{"formula": "Y3Cu4Ge4", "sg": "Immm", "xc": "DFT (r2SCAN)", "energy above hull [meV/atom]": 0.0, "cohesive energy [eV/atom]": 4.64, "states at Fermi level [per eV per atom]": 0.19, "unenhanced Sommerfeld coefficient [mJ/(mol K²)]": 5.1, "density [g/cm³]": 7.00}
{"formula": "cubic strontium scandium aluminum oxide (Sr2ScAlO6)", "sg": "#225", "xc": "PET-OMAD-S (machine-learned potential)", "lowest optical phonon at the zone centre (negative if imaginary) [cm⁻¹]": 60.86, "mean linear thermal expansion coefficient at 300 K [10⁻⁶/K]": 9.385, "mean Grüneisen parameter at 300 K": 1.461, "heat capacity at constant pressure at 300 K [J/(mol K)]": 206.7, "entropy at 298.15 K [J/(mol K)]": 229.2}
{"formula": "rhombohedral palladium telluride (Pd2Te3)", "sg": "#148", "xc": "DFT (r2SCAN)", "energy above hull [meV/atom]": 21, "cohesive energy [eV/atom]": 3.33, "states at Fermi level [per eV per atom]": 0.53, "unenhanced Sommerfeld coefficient [mJ/(mol K²)]": 6.25, "density [g/cm³]": 8.06, "formation energy with spin-orbit coupling [eV/atom]": -0.326}
{"formula": "orthorhombic VNb intermetallic", "sg": "#65", "xc": "PBEsol+DMFT", "electronic heat capacity coefficient γ [mJ/(mol K²)]": 9.782, "measured": "VNb (Im-3m): Sommerfeld coefficient 16.4 mJ/(mol K²)"}
{"formula": "monoclinic neodymium gadolinium aluminum oxide (Nd3GdAl4O12)", "sg": "#6", "xc": "harmonic phonons (r2SCAN, with PBEsol's Born charges)", "ratio of the lowest phonon gap's upper edge to its lower (1 if there is no gap) by r2SCAN": 1, "zero-point energy by r2SCAN [meV per atom]": 72.1, "vibrational entropy at 298 K by r2SCAN [J/(mol K)]": 346, "harmonic heat capacity at 298 K by r2SCAN [J/(mol K)]": 366}
{"formula": "tetragonal CaMn(SeO4)2", "sg": "#119", "xc": "r2SCAN+U", "vibrational entropy (50 K) [J/(mol K)]": 22, "vibrational entropy (100 K) [J/(mol K)]": 76, "vibrational entropy (200 K) [J/(mol K)]": 176, "vibrational entropy (298 K) [J/(mol K)]": 258, "vibrational entropy (600 K) [J/(mol K)]": 432, "vibrational entropy (1000 K) [J/(mol K)]": 576}
{"formula": "Co4HfGa3", "sg": "Im-3m", "xc": "PBEsol+DMFT", "electronic heat capacity coefficient γ [mJ/(mol K²)]": 21.776}
{"formula": "hexagonal BiTi4N2S", "sg": "#187", "xc": "DFT (r2SCAN)", "energy above hull [meV/atom]": 107, "cohesive energy [eV/atom]": 5.56, "states at Fermi level [per eV per atom]": 0.46, "unenhanced Sommerfeld coefficient [mJ/(mol K²)]": 8.72, "density [g/cm³]": 6.96, "formation energy with spin-orbit coupling [eV/atom]": -1.351}
{"formula": "MgSnSb2", "sg": "I-42d", "xc": "r2SCAN+rVV10", "isochoric heat capacity (50 K) [J/(mol K)]": 40.4, "isochoric heat capacity (100 K) [J/(mol K)]": 69.2, "isochoric heat capacity (200 K) [J/(mol K)]": 89.6, "isochoric heat capacity (298 K) [J/(mol K)]": 94.8, "isochoric heat capacity (600 K) [J/(mol K)]": 98.4, "isochoric heat capacity (1000 K) [J/(mol K)]": 99.2}
{"formula": "Tl-2212 (Ba2CaCu2Tl2O8)", "xc": "PBEsol+DMFT", "electronic heat capacity coefficient γ [mJ/(mol K²)]": 4.83}
{"formula": "monoclinic ScAlSiO5", "sg": "#14", "xc": "PET-MAD, harmonic, on a structure that the potential relaxed and DFT didn't", "ratio of the lowest phonon gap's upper edge to its lower (1 if there is no gap) by a learned potential": 1.03, "zero-point energy by a learned potential [meV per atom]": 87.7, "vibrational entropy at 298 K by a learned potential [J/(mol K)]": 120.0}
{"formula": "tetragonal lanthanum ruthenium antimonide (LaRu2Sb2)", "sg": "#129", "xc": "DFT (r2SCAN)", "energy above hull [meV/atom]": 93, "cohesive energy [eV/atom]": 4.93, "states at Fermi level [per eV per atom]": 0.60, "unenhanced Sommerfeld coefficient [mJ/(mol K²)]": 7.05, "density [g/cm³]": 8.97, "formation energy with spin-orbit coupling [eV/atom]": -0.603}
{"formula": "tetragonal ZrTaAg intermetallic", "sg": "#129", "xc": "DFT (r2SCAN)", "energy above hull [meV/atom]": 39, "cohesive energy [eV/atom]": 5.55, "states at Fermi level [per eV per atom]": 0.86, "unenhanced Sommerfeld coefficient [mJ/(mol K²)]": 6.06, "density [g/cm³]": 10.96, "formation energy with spin-orbit coupling [eV/atom]": -0.046}
{"formula": "tetragonal YPd3Ga4 intermetallic", "sg": "#123", "xc": "DFT (r2SCAN)", "energy above hull [meV/atom]": 125, "cohesive energy [eV/atom]": 4.11, "states at Fermi level [per eV per atom]": 0.46, "unenhanced Sommerfeld coefficient [mJ/(mol K²)]": 8.72, "density [g/cm³]": 7.87}
{"formula": "tetragonal ZrRuIn5 intermetallic", "sg": "#123", "xc": "DFT (r2SCAN)", "energy above hull [meV/atom]": 48, "cohesive energy [eV/atom]": 3.69, "states at Fermi level [per eV per atom]": 0.39, "unenhanced Sommerfeld coefficient [mJ/(mol K²)]": 6.37, "density [g/cm³]": 8.41}
{"formula": "CaIrZnGa", "sg": "Cmc21", "xc": "DFT (r2SCAN)", "energy above hull [meV/atom]": 44, "cohesive energy [eV/atom]": 3.91, "states at Fermi level [per eV per atom]": 0.51, "unenhanced Sommerfeld coefficient [mJ/(mol K²)]": 4.84, "density [g/cm³]": 7.98, "formation energy with spin-orbit coupling [eV/atom]": -0.519}
{"formula": "monoclinic Pt3Cu6Au intermetallic", "sg": "#11", "xc": "DFT (r2SCAN)", "energy above hull [meV/atom]": 12, "cohesive energy [eV/atom]": 4.52, "states at Fermi level [per eV per atom]": 0.34, "unenhanced Sommerfeld coefficient [mJ/(mol K²)]": 7.9, "density [g/cm³]": 14.52, "formation energy with spin-orbit coupling [eV/atom]": -0.134}
{"formula": "monoclinic magnesium tetrafluoroborate (Mg(BF4)2)", "sg": "#12", "xc": "r2SCAN+rVV10", "isochoric heat capacity (50 K) [J/(mol K)]": 42, "isochoric heat capacity (100 K) [J/(mol K)]": 87, "isochoric heat capacity (200 K) [J/(mol K)]": 147, "isochoric heat capacity (298 K) [J/(mol K)]": 186, "isochoric heat capacity (600 K) [J/(mol K)]": 240, "isochoric heat capacity (1000 K) [J/(mol K)]": 260}
{"formula": "monoclinic cobalt telluride (CoTe5)", "sg": "#10", "case": "3 GPa", "xc": "PBEsol+DMFT", "electronic heat capacity coefficient γ [mJ/(mol K²)]": 10.122}
{"formula": "Ta6Mo5Mn", "sg": "Immm", "xc": "DFT (r2SCAN)", "energy above hull [meV/atom]": 25, "cohesive energy [eV/atom]": 6.76, "states at Fermi level [per eV per atom]": 0.63, "unenhanced Sommerfeld coefficient [mJ/(mol K²)]": 17.8, "density [g/cm³]": 13.61, "formation energy with spin-orbit coupling [eV/atom]": -0.171}
{"formula": "CuNbO4", "sg": "I4/mcm", "xc": "PET-MAD, harmonic, at constant volume, on a structure that the potential relaxed and DFT didn't", "harmonic heat capacity at 298 K by a learned potential [J/(mol K)]": 109.8}
{"formula": "SrLa2Ni4Ga2", "sg": "C2/m", "xc": "DFT (r2SCAN)", "energy above hull [meV/atom]": 32, "cohesive energy [eV/atom]": 4.19, "states at Fermi level [per eV per atom]": 0.61, "unenhanced Sommerfeld coefficient [mJ/(mol K²)]": 12.87, "density [g/cm³]": 6.87}
{"formula": "hexagonal Mg3Y3RhAgZn", "sg": "#174", "xc": "PBEsol+DMFT", "electronic heat capacity coefficient γ [mJ/(mol K²)]": 18.117}
{"formula": "tetragonal barium iridium gold carbide (Ba2IrAuC)", "sg": "#123", "xc": "DFT (r2SCAN)", "energy above hull [meV/atom]": 42, "cohesive energy [eV/atom]": 4.87, "states at Fermi level [per eV per atom]": 0.48, "unenhanced Sommerfeld coefficient [mJ/(mol K²)]": 5.65, "density [g/cm³]": 8.54, "formation energy with spin-orbit coupling [eV/atom]": -0.411}